DFT results

At the PBE+U level, monoclinic Ag$_{2}$Pb$_{2}$Fe$_{3}$O$_{6}$ in C2/m, #12 shows a M$_{tot}$ of 0.00 μB per formula unit.
According to hybrid DFT (HSE06), trigonal Nd$_{2}$NiHfAs$_{2}$F$_{4}$ in P3m1, #156 (remark: 4f moments left out) has a M$_{tot}$ of 0.00 μB per formula unit.
At the hybrid DFT (HSE06) level, FeSiAsO6 in P-31c shows a M$_{tot}$ of 0.00 μB per formula unit.
According to PW91, cubic Mn$_{6}$IrFeN$_{2}$ in Fm$\bar{3}$m, #225 (remark: another spin order may be lower) has a M$_{tot}$ of 5.33 μB per formula unit.
At the hybrid DFT (HSE06) level, tetragonal NpRu$_{2}$Ge$_{2}$ in I4/mmm, #139 (remark: other calculations of this phase find no net moment) shows a M$_{tot}$ of 3.91 μB per formula unit.
At the DFT (PBEsol) level, monoclinic Ca$_{2}$CoPt$_{3}$ in C2/m, #12 shows a M$_{tot}$ of 0.00 μB per formula unit.
At the DFT (PBEsol) level, orthorhombic vanadium dioxide in Pbcn, #60 shows a M$_{tot}$ of 1.00 μB per formula unit.
At the DFT (r2SCAN) level, Hf6CoBi2 in P-62m shows a M$_{tot}$ of 0.00 μB per formula unit.